Within r²SCAN+U, MoTaMgO$_6$ in P4$_2$nm, #102 is found to have an E above hull of 43 meV per atom, a ρ of 6.54 g/cc and a formation energy E$_f$ calculated with spin–orbit coupling (SOC) of -2.717 eV/atom.
FeP$_4$O$_{12}$ in C2/c, #15 was studied in r²SCAN+U, where its E above hull equals 104 meV per atom and its ρ equals 2.75 g/cc.